Calculated properties

Y2OsPtAl2 in Pmc21, (011) surface | RPBE | RPBE ΔE_ads(*N): -1.05 eV
manganese distannide (110) surface in I4/mcm | RPBE | RPBE ΔE_ads(*N): -0.10 eV
Ag1 Si1 Sm1 (11-21) surface in P-62m | RPBE | RPBE ΔE_ads(*N): -0.79 eV